Cd3ZnSTe2Se (Pm) | B3PW91 | conventional cell volume 237.9 Å³ | number of formula units Z 1
orthorhombic Cs<sub>2</sub>TcO<sub>4</sub> (Pnma, #62) | r2SCAN | conventional cell volume 637.8 Å³ | number of atoms in the cell 28
monoclinic Hg<sub>2</sub>Al<sub>3</sub>InSe<sub>8</sub> (C2, #5) | PET-OMAD-S (machine-learned potential) | conventional cell volume 724.9 Å³ | number of formula units Z 2 | volume per atom 25.89 Å³
orthorhombic LiEuPSe<sub>4</sub> (Ama2, #40) | revPBE+D3 | conventional cell volume 659.7 Å³ | number of formula units Z 4
hexagonal NbPtSi (P6<sub>3</sub>mc, #186) | HSE06 | conventional cell volume (6 atoms) 91.96 Å³
NiAs-type nickel monotelluride | CHGNet 0.3.0 (machine-learned potential) | conventional cell volume (4 atoms) 73.73 Å³ | volume per atom 18.43 Å³
monoclinic Rb<sub>2</sub>K<sub>2</sub>Ag<sub>2</sub>AsP (Pm, #6) | N12 | conventional cell volume 242.3 Å³ | number of formula units Z 1 | volume per atom 30.29 Å³
tetragonal Zr<sub>2</sub>Cd (I4/mmm, #139) | MACE-MPA-0 (machine-learned potential) | conventional cell volume (6 atoms) 135.2 Å³
triclinic ordered Si<sub>0.625</sub>Ge<sub>0.375</sub>N<sub>2</sub> (P-1, #2) | PBEsol | conventional cell volume 186.8 Å³ | number of atoms in the cell 24
W2Ru4IrPt (Amm2) | rev-vdW-DF2 | conventional cell volume (16 atoms) 228.3 Å³
cubic MnFe<sub>3</sub> (Pm-3m, #221) | HSE06 | conventional cell volume (4 atoms) 54.23 Å³
tetragonal Mg<sub>2</sub>Y<sub>2</sub>HgAu<sub>3</sub> (I4mm, #107) | r2SCAN+SOC | conventional cell volume (16 atoms) 330.8 Å³